Simulation summary

Mg2CdZnO4 (No. 38)
functional: r2SCAN
unit cell volume: 205.9 Å³
number of formula units Z: 2

In3GaSbAs3 (Pm)
functional: HISS+SOC
unit cell volume: 234.6 Å³
number of atoms in the cell: 8